Computed values

CsKNa2Te2 (space group P21/m, No. 11) by HSE06 -> cell volume 457.2 Å³, number of atoms in the cell 12
Co3PdNi (space group Cmcm, No. 63) by SevenNet-0 (machine-learned potential) -> cell volume 238.2 Å³, number of formula units Z 4
MoCoSi (space group Pnma) by PBEsol -> cell volume 147.2 Å³, number of atoms in the cell 12
MoSSe (space group P3m1, No. 156) by PET-OMat-S+D3(BJ) (machine-learned potential) -> cell volume (12 atoms) 222.5 Å³
CdHgZn2Te4 (space group P-42m, No. 111) by vdW-DF-cx -> cell volume (8 atoms) 256.4 Å³
Mg3ZnO4 (space group Pmn21, No. 31) by r2SCAN+rVV10 -> cell volume 187.5 Å³, number of formula units Z 2
Ni4Ag (space group R-3m) by AM05 -> cell volume (hexagonal axes) 175.3 Å³, number of formula units Z 3
Y4InSe3 (space group I4/mmm, No. 139) by r2SCAN+rVV10 -> cell volume 404.0 Å³, number of formula units Z 2
IrNi3Ag6Al2 (space group P3m1) by PBEsol -> cell volume (Z = 1) 173.9 Å³, volume per atom 14.49 Å³
Rb2LaYO4 (space group P2/m, No. 10) by r2SCAN -> cell volume (8 atoms) 147.3 Å³, volume per atom 18.42 Å³
CuPt-ordered InGaAs2 (space group R3m) by PBEsol -> cell volume (hexagonal axes) 305.6 Å³, number of formula units Z 3, volume per atom 25.47 Å³
Cu3Ta14S24 (space group P1, No. 1) by r2SCAN+rVV10 -> cell volume (Z = 1) 726.9 Å³, volume per atom 17.73 Å³